DFT results

We ran r2SCAN meta-GGA on Hf2FeAl3 in P4332, #212 and found that its magnetic moment is 0.00 μB/formula unit. We ran r2SCAN meta-GGA on Ba11PbBi8W4O36 in P1, #1 and found that its magnetic moment is 0.00 μB/formula unit. When Mn2Fe in I4/mmm, #139 is calculated with r2SCAN meta-GGA, the magnetic moment is 0.00 μB/formula unit. When Cr3O5 in C2/c, #15 is calculated with r2SCAN+U, the magnetic moment is 8.0 μB/formula unit. When Pb24HfTi7O40 in P1, #1 is calculated with r2SCANh, the magnetic moment is 0.00 μB/formula unit. When Cu4SiP11 in P-4, #81 is calculated with r2SCAN meta-GGA, the magnetic moment is 0.00 μB/formula unit. When BeP2 in P21/c, #14 is calculated with HSE06 hybrid DFT, the magnetic moment is 0.00 μB/formula unit. We ran r2SCAN+rVV10 on In4Se3S in R3m, #160 and found that its magnetic moment is 0.00 μB/formula unit. We ran optB88-vdW on L10 NiPd in P4/mmm, #123 and found that its magnetic moment is 1.07 μB/formula unit. We ran r2SCAN meta-GGA on Co2Ni3In in P3m1, #156 (remark: the magnetic order is undecided) and found that its magnetic moment is 0.00 μB/formula unit. When ScNb3Se6 in P6322, #182 is calculated with r2SCAN+rVV10, the magnetic moment is 0.00 μB/formula unit. We ran HSE06 hybrid DFT on Cu2ZnSnTe2Se2 in C2, #5 and found that its magnetic moment is 0.00 μB/formula unit. We ran r2SCAN meta-GGA on L12-ordered Fe3Pt and found that its magnetic moment is 9.35 μB/formula unit. When PO2 in Cm is calculated with r2SCAN+rVV10, the magnetic moment is 0.00 μB/formula unit. When TlNdS2 in R-3m is calculated with r2SCAN+rVV10 (remark: 4f moments left out), the magnetic moment is 0.00 μB/formula unit. When LiCr5Si8O24 in P-1, #2 is calculated with r2SCAN+U+rVV10, the magnetic moment is 0.00 μB/formula unit. We ran DFT (PBE) on thortveitite-type Mn2P2O7 in C2/m, #12 (remark: other calculations of this phase find no net moment) and found that its magnetic moment is 10.00 μB/formula unit. When Rb2(OH)Br in P21/m, #11 is calculated with r2SCAN+rVV10, the magnetic moment is 0.00 μB/formula unit. When MnPtGe in P-62m, #189 is calculated with r2SCAN meta-GGA (remark: the magnetic order is undecided), the magnetic moment is 0.00 μB/formula unit. When TaTi2O6 in P312, #149 is calculated with DFT-LDA (remark: another spin order may be lower), the magnetic moment is 0.56 μB/formula unit. We ran r2SCAN meta-GGA on GaSi2PO2N4 in P21, #4 and found that its magnetic moment is 0.00 μB/formula unit. When CuIrO4 in Cmmm, #65 is calculated with r2SCAN meta-GGA, the magnetic moment is 0.00 μB/formula unit. When In3O3F2 in C2/m is calculated with HSE06 hybrid DFT, the magnetic moment is 0.00 μB/formula unit. When K2Co6O7 in Pnnm, #58 is calculated with PBE+U, the magnetic moment is 0.00 μB/formula unit.